First-principles data

Formula; Symmetry; experiment; Theory; Result
CaBe2O3; Cmc21; -; r²SCAN; "mass density 3.24 g cm⁻³; energy above the lowest-energy combination of other phases 48 meV atom⁻¹; cohesive energy (E_coh) 6.04 eV atom⁻¹"
Rb2AuTaS4; C2, #5; -; r2SCAN+rVV10; "mass density 4.94 g cm⁻³; cohesive energy (E_coh) 4.41 eV atom⁻¹"
Li3SmTl4; P4/mmm, #123; -; r²SCAN; "mass density 8.97 g cm⁻³; DOS(EF) 0.392 per eV per atom"
NaTlSe2; R-3m, #166; -; r²SCAN; "mass density 6.29 g cm⁻³; energy above the lowest-energy combination of other phases 28 meV atom⁻¹; cohesive energy (E_coh) 2.71 eV atom⁻¹"
CuAu7; R3m, #160; -; r²SCAN; "mass density 17.54 g cm⁻³; energy above the lowest-energy combination of other phases 56 meV atom⁻¹; DOS(EF) 0.34 per eV per atom"
NaNi3GaO5; P21/m, #11; -; r²SCAN; "mass density 6.07 g cm⁻³; energy above the lowest-energy combination of other phases 30 meV atom⁻¹; cohesive energy (E_coh) 4.70 eV atom⁻¹"
BaNd2PtO5; P4/mbm; -; r²SCAN; "mass density 8.52 g cm⁻³; energy above the lowest-energy combination of other phases -43 meV atom⁻¹"
TiBe2; P6/mmm, #191; TiBe2 (Fd-3m): density 3.23 g/cm³; GGA-PBE; "mass density 3.20 g cm⁻³; energy above the lowest-energy combination of other phases 45 meV atom⁻¹; cohesive energy (E_coh) 4.40 eV atom⁻¹; DOS(EF) 0.66 per eV per atom"
NaAlTe2; I-42d; -; r2SCAN+rVV10; "mass density 3.84 g cm⁻³; energy above the lowest-energy combination of other phases 8 meV atom⁻¹; cohesive energy (E_coh) 3.27 eV atom⁻¹"
Ag2Se; Cmce, #64; Ag2Se (P212121): density 8 g/cm³, cohesive energy 2.91 eV per atom (heats of formation); r²SCAN; "mass density 7.86 g cm⁻³; energy above the lowest-energy combination of other phases 38 meV atom⁻¹; cohesive energy (E_coh) 2.85 eV atom⁻¹; DOS(EF) 0.02 per eV per atom"
RbTlPbO2; P21/c; -; r2SCAN+rVV10; "mass density 8.08 g cm⁻³; energy above the lowest-energy combination of other phases 26 meV atom⁻¹; cohesive energy (E_coh) 3.57 eV atom⁻¹"
K4GaCr2F12; I41md, #109; -; r²SCAN; "mass density 3.40 g cm⁻³; energy above the lowest-energy combination of other phases 36 meV atom⁻¹; cohesive energy (E_coh) 4.29 eV atom⁻¹"
Mn(NH3)Se; P21/m; -; r2SCAN+rVV10; "mass density 2.84 g cm⁻³; energy above the lowest-energy combination of other phases -11 meV atom⁻¹; cohesive energy (E_coh) 3.56 eV atom⁻¹"
SrHfO3; Pnma, #62; density 7.6 g/cm³ (orthorhombic perovskite); r2SCAN+rVV10; "mass density 7.71 g cm⁻³; energy above the lowest-energy combination of other phases -51 meV atom⁻¹; cohesive energy (E_coh) 7.15 eV atom⁻¹"
MnFeIrPt; P4mm, #99; -; GGA-PBE; "mass density 14.92 g cm⁻³; energy above the lowest-energy combination of other phases 43 meV atom⁻¹; cohesive energy (E_coh) 5.67 eV atom⁻¹; DOS(EF) 0.60 per eV per atom"
Sr(ClO2)(IO3); Cm, #8; -; r²SCAN; "mass density 3.93 g cm⁻³; energy above the lowest-energy combination of other phases 198 meV atom⁻¹; cohesive energy (E_coh) 3.30 eV atom⁻¹"
TiTa5Sn2; P-4m2; -; GGA-PBE; "mass density 13.21 g cm⁻³; energy above the lowest-energy combination of other phases 40 meV atom⁻¹; cohesive energy (E_coh) 6.60 eV atom⁻¹; DOS(EF) 1.43 per eV per atom"
TlCdVO4; P63, #173; -; r²SCAN; "mass density 5.48 g cm⁻³; energy above the lowest-energy combination of other phases 48 meV atom⁻¹; cohesive energy (E_coh) 4.60 eV atom⁻¹"
CaHg2P2; P-3m1, #164; -; r²SCAN; "mass density 7.33 g cm⁻³; cohesive energy (E_coh) 2.38 eV atom⁻¹; DOS(EF) 0.011 per eV per atom"
Li2TiHg3; P4/mmm, #123; -; r²SCAN; "mass density 10.34 g cm⁻³; cohesive energy (E_coh) 1.80 eV atom⁻¹; DOS(EF) 0.402 per eV per atom"
bcc Zr; -; density 6.44 g/cm³ (β, bcc, high-temperature phase), a = 3.62 Å (β (bcc), high-temperature phase); GGA-PBEsol; "mass density 6.950 g cm⁻³; average nearest-neighbor distance 3.048 Å; a 3.519 Å; minimum pair distance r_min around Zr sites 3.048 Å"
LiPt; P-6m2; -; r²SCAN; "mass density 12.34 g cm⁻³; cohesive energy (E_coh) 4.27 eV atom⁻¹; DOS(EF) 0.28 per eV per atom"
Zr2TiB6; R-3m, #166; -; GGA-PBEsol; "mass density 5.685 g cm⁻³; average nearest-neighbor distance 2.008 Å; a 5.393 Å; cell parameter along the c axis 10.27 Å; mean Ti–neighbor distance (12 nearest neighbors) 2.477 Å; mean Zr–neighbor distance (12 nearest neighbors) 2.484 Å"
NaLiPdS2; Imm2, #44; -; r²SCAN; "mass density 3.26 g cm⁻³; energy above the lowest-energy combination of other phases 115 meV atom⁻¹; cohesive energy (E_coh) 3.47 eV atom⁻¹"
SrPd2Sb2; P4/nmm, #129; -; r²SCAN; "mass density 7.70 g cm⁻³; energy above the lowest-energy combination of other phases -26 meV atom⁻¹; cohesive energy (E_coh) 3.85 eV atom⁻¹; DOS(EF) 0.41 per eV per atom"
LiTlO2; I41/amd, #141; -; r²SCAN; "mass density 8.46 g cm⁻³; cohesive energy (E_coh) 3.57 eV atom⁻¹"
CsCu2IBr2; Cmcm; -; r2SCAN+rVV10; "mass density 5.07 g cm⁻³; energy above the lowest-energy combination of other phases -8 meV atom⁻¹; cohesive energy (E_coh) 3.12 eV atom⁻¹"
Li2ZrF6; P-31m, #162; -; r²SCAN; "mass density 3.69 g cm⁻³; energy above the lowest-energy combination of other phases -10 meV atom⁻¹; cohesive energy (E_coh) 5.26 eV atom⁻¹"
HgNiF6; R-3, #148; -; r²SCAN; "mass density 6.82 g cm⁻³; energy above the lowest-energy combination of other phases 38 meV atom⁻¹; cohesive energy (E_coh) 2.96 eV atom⁻¹"
ordered Cs2.5Li0.5Sb; P63/mmc, #194; -; GGA-PBE; "mass density 3.62 g cm⁻³; energy above the lowest-energy combination of other phases 0 meV atom⁻¹; cohesive energy (E_coh) 1.74 eV atom⁻¹"
zircon-type ScPO4; I41/amd, #141; density 3.71 g/cm³ (pretulite, calculated from X-ray cell); r²SCAN; "mass density 3.69 g cm⁻³; energy above the lowest-energy combination of other phases -152 meV atom⁻¹; cohesive energy (E_coh) 6.29 eV atom⁻¹"
CsAlTe2; I-4m2, #119; -; r2SCAN+rVV10; "mass density 4.79 g cm⁻³; energy above the lowest-energy combination of other phases 62 meV atom⁻¹; cohesive energy (E_coh) 3.32 eV atom⁻¹"